We ran DFT (LDA) on trigonal VSn₂PtSe₈ [P3m1] and found that its DOS within ~0.4 eV of EF is 0.389 states/eV per atom, its near-EF spin polarization is 55.17 % and its largest local spin magnetic moment μ_spin is 1.414 Bohr magnetons.

When triclinic HfCu₈In₃ [P1] is calculated with HSE03, the DOS within ~0.4 eV of EF is 0.221 states/eV per atom.

When tetragonal RhPtAg [P4/nmm] is calculated with DFT-PBEsol, the DOS within ~0.4 eV of EF is 0.947 states/eV per atom, the shear modulus (VRH average) is 86.44 GPa, the VRH-averaged elastic modulus E is 228.3 GPa, the C11 is 383.5 GPa, the C12 is 113.8 GPa and the C13 is 161.2 GPa.

When rhombohedral CoPtAl₂ [R3] is calculated with DFT-PBEsol, the DOS within ~0.4 eV of EF is 0.670 states/eV per atom and the relative energy E_rel (reference: P21 ordering) is -5.807 meV per atom.

We ran DFT-HSE06 on tetragonal Ag₄CuAu₃Bi₄ [I-42m] (same cell size and shape as Ag₄CuAu₃Sb₄) and found that its DOS within ~0.4 eV of EF is 0.255 states/eV per atom.

We ran SG4 on monoclinic Hf₅Zr₃Pt₂Cu₂ [Cm] (at 4.5 GPa) and found that its DOS within ~0.4 eV of EF is 0.663 states/eV per atom.

When orthorhombic ScTiAu₂ [Pmm2] (superlattice with 3/3 periodicity) is calculated with DFT-PBEsol, the DOS within ~0.4 eV of EF is 0.909 states/eV per atom, the near-EF spin polarization is 9.44 %, the shear modulus (VRH average) is 37.43 GPa, the VRH-averaged elastic modulus E is 102.4 GPa, the largest local spin magnetic moment μ_spin is 0.785 Bohr magnetons and the ν_VRH is 0.368.

We ran DFT-r2SCAN on neutral indium on the lanthanum site in trigonal La₃Rh₂CuIn₃ [P31m] (simulation box of 27 atoms) and found that its DOS within ~0.4 eV of EF is 0.589 states/eV per atom.

When tetragonal MnCu₄ZnInGa [P4/mmm] (superlattice with 1/1 periodicity) is calculated with HISS, the DOS within ~0.4 eV of EF is 0.199 states/eV per atom, the near-EF spin polarization is -7.32 % and the largest local spin magnetic moment μ_spin is 4.312 Bohr magnetons.

We ran LAK on hexagonal TaNb₃C₂N₂ [P-6m2] and found that its DOS within ~0.4 eV of EF is 0.363 states/eV per atom.

When orthorhombic Pt₅NiAs [Pmmm] is calculated with HSEsol (remark: doubtful: the run may have ended in a false, metastable or unconverged electronic or spin state), the DOS within ~0.4 eV of EF is 0.379 states/eV per atom and the largest local spin magnetic moment μ_spin is 1.551 Bohr magnetons.

When cubic RuPdGaAl [F-43m] is calculated with OFR2, the DOS within ~0.4 eV of EF is 0.362 states/eV per atom.

We ran DFT-r2SCAN on arsenic incorporated on the silicon sublattice (8-fold site) in hexagonal LaRh₆Si₄ [P-6m2] (1-in-12 replacement) and found that its DOS within ~0.4 eV of EF is 0.351 states/eV per atom.